Computed values

Y₄Ni₃Al₁₆ in #123 | r²SCAN | elastic tensor component C11: 192 GPa | elastic tensor component C12: 53.5 GPa | elastic tensor component C13: 42.3 GPa | elastic tensor component C33: 209 GPa | elastic tensor component C44: 56.1 GPa | elastic tensor component C66: 88.8 GPa
Ba3Zn2As2P2 in C2/m | r2SCAN+rVV10 | elastic tensor component C11: 98.3 GPa | elastic tensor component C12: 28.7 GPa | elastic tensor component C13: 22.2 GPa | elastic tensor component C22: 78.2 GPa | elastic tensor component C23: 37.7 GPa | elastic tensor component C33: 87.3 GPa
GdMn₄Al₈ in #139 | r²SCAN | elastic tensor component C11: 232 GPa | elastic tensor component C12: 33.6 GPa | elastic tensor component C13: 35.8 GPa | elastic tensor component C33: 207 GPa | elastic tensor component C44: 73.9 GPa | elastic tensor component C66: 61.9 GPa
BaSrSiSe4 in P21/m | r2SCAN+rVV10 | elastic tensor component C44: 17.0 GPa | elastic tensor component C55: 21.4 GPa | elastic tensor component C66: 12.1 GPa | elastic tensor component C15: -14.2 GPa | elastic tensor component C25: 0.0 GPa | elastic tensor component C35: -2.7 GPa
LaNi₄ZnGa₂ in #166 | r²SCAN | elastic tensor component C11: 183 GPa | elastic tensor component C12: 133 GPa | elastic tensor component C13: 63.7 GPa | elastic tensor component C33: 185 GPa | elastic tensor component C44: 31.2 GPa | elastic tensor component C14: -10.1 GPa
C₂₂H₂₇Cl₂NPb in #5 | r2SCAN+rVV10 | elastic tensor component C46: -0.3 GPa
LaPt₂In₂ in #139 | r²SCAN | elastic tensor component C11: 120 GPa | elastic tensor component C12: 99.5 GPa | elastic tensor component C13: 103 GPa | elastic tensor component C33: 150 GPa | elastic tensor component C44: 19.7 GPa | elastic tensor component C66: 23.9 GPa
C₁₀H₂₀N₄O₄S in #2 | r2SCAN+rVV10 | elastic tensor component C44: 33.8 GPa | elastic tensor component C55: 12.3 GPa | elastic tensor component C66: 12.2 GPa | elastic tensor component C14: 8.6 GPa | elastic tensor component C15: -4.6 GPa | elastic tensor component C16: -4.7 GPa
YAu₆Al in #12 | r²SCAN | elastic tensor component C46: 2.8 GPa
Ca₂Fe₂O₅ in #55 | r2SCAN+U | elastic tensor component C11: 182 GPa | elastic tensor component C12: 93.9 GPa | elastic tensor component C13: 118 GPa | elastic tensor component C22: 137 GPa | elastic tensor component C23: 138 GPa | elastic tensor component C33: 201 GPa
C₆H₁₄O₉ in #15 | r2SCAN+rVV10 | elastic tensor component C11: 38.7 GPa | elastic tensor component C12: 23.0 GPa | elastic tensor component C13: 18.7 GPa | elastic tensor component C22: 31.4 GPa | elastic tensor component C23: 10.9 GPa | elastic tensor component C33: 29.1 GPa
C₉H₁₆B₉NO in #2 | r2SCAN+rVV10 | elastic tensor component C24: 0.5 GPa | elastic tensor component C25: -0.8 GPa | elastic tensor component C26: 0.9 GPa | elastic tensor component C34: -0.5 GPa | elastic tensor component C35: -4.8 GPa | elastic tensor component C36: -1.3 GPa
CaY₃Mn₄O₁₂ in #6 | r2SCAN+U | elastic tensor component C44: 108 GPa | elastic tensor component C55: 45.8 GPa | elastic tensor component C66: 85.0 GPa | elastic tensor component C15: 1.7 GPa | elastic tensor component C25: 0.7 GPa | elastic tensor component C35: 9.8 GPa
Ba₃GeN in #12 | r2SCAN+rVV10 | elastic tensor component C46: 2.4 GPa
FeAu₂InO₆ in #15 | r2SCAN+U | elastic tensor component C44: 35.8 GPa | elastic tensor component C55: 60.2 GPa | elastic tensor component C66: 67.2 GPa | elastic tensor component C15: 63.1 GPa | elastic tensor component C25: -14.2 GPa | elastic tensor component C35: 17.6 GPa
MnAs4 in C2/m | r²SCAN | elastic tensor component C46: -2.6 GPa